Calculations on monoclinic IrSc2Si3 (Cm, monoclinic) with r2SCAN yield an optical absorption per unit volume of a small spherical particle in water between 400 and 700 nm of 13 μm²/μm³ and an optical absorption per unit volume of a small spherical particle in water between 700 and 1350 nm of 4.5 μm²/μm³.
With r2SCAN, we obtain for tetragonal Sn3Pt4La2Sb (P-4m2, tetragonal) a reflectivity for light of wavelength 450 nm of 39 %, a reflectivity for light of wavelength 550 nm of 50 %, a reflectivity for light of wavelength 633 nm of 55 % and a reflectivity for light of wavelength 650 nm of 55 %.
With r2SCAN, we obtain for tetragonal Al4NiFe3 (P4/mmm, tetragonal) a relative change in magnetic moment per unit volumetric strain, (dM/M)/(dV/V) of 0.96 and a bulk modulus (K) of 142 GPa.
Calculations on tetragonal Pd2DySi2 (001) (I4/mmm, tetragonal) (Si termination above 2 Pd) with r2SCAN yield a work function Φ of 4.6 eV.